First-principles data

formula  symmetry  case  functional  median mean free path of heat-carrying phonons [nm]  median group speed of heat-conducting phonon modes [km/s]  median lifetime of heat-carrying phonons [ps]
As1 Ge1 Te1  Pnna  600 K  r²SCAN+rVV10  18  1.5  12
Ag1 Ba1 Sb1  P6_3/mmc  300 K  r²SCAN+rVV10  29  1.9  16
Hf5Ge4  Pnma  at 300 K  DFT-r2SCAN  56  2.5  20
Sr3ScRhO6  R-3c  at 300 K  DFT-r2SCAN  22  3.3  6.8
B2 C2 Mg1  Cmce  600 K  DFT-r2SCAN  7.0  7.4  1.1
Fe1 O5 Sc1 Sr2  Cmc2_1  600 K  r²SCAN+U  8.8  2.9  2.9
Bi1 Co1 O6 Ru1  P312  300 K  r²SCAN+U  14  2.4  6.7
O6 Os1 Ru1 Sr1  P312  600 K  DFT-r2SCAN  10  2.2  4.7
α-Na2PtO3  C2/c  at 300 K  DFT-r2SCAN  38  2.9  12
Rb1 S2 Sm1  R-3m  600 K  r²SCAN+rVV10  12  2.1  5.5
Ba2 Fe1 In1 O5  Cmc2_1  300 K  r²SCAN+U  19  2.2  9.1
6H-zinc sulphide  -  600 K  DFT-r2SCAN  120  2.7  43
tetragonal scheelite BVO  -  300 K  DFT-r2SCAN  0.97  2.1  0.50
O11 Ti4 Y2  C2/c  600 K  DFT-r2SCAN  3.6  3.0  1.2
Ag1 Ba1 Sb1 Sr1  F-43m  300 K  r²SCAN+rVV10  6.6  1.4  4.3
F4 Mn1 V1  Cmmm  300 K  r²SCAN+U  17  2.9  5.4
Ag1 Sc1 Se3 Sr1  P2_1/m  300 K  DFT-r2SCAN  22  2.0  11
I1 Mo1 S1  F-43m  300 K  DFT-r2SCAN  44  2.3  19
Ni1 S4 Zr2  Cm  300 K  DFT-r2SCAN  100  3.0  31
Ba1 Cr1 F5  P2_12_12_1  300 K  r²SCAN+U  9.7  2.1  4.3
Ca3 O6 Ru1  R-3  600 K  DFT-r2SCAN  21  3.2  5.5
Al3O4F  Cc  at 300 K  DFT-r2SCAN  32  5.3  5.3
strontium pyrovanadate (Sr2V2O7)  P-1  300 K  DFT-r2SCAN  13  2.6  4.5
Cl2 Hg2 O2 Sr1  P2_1/c  600 K  DFT-r2SCAN  11  1.5  6.8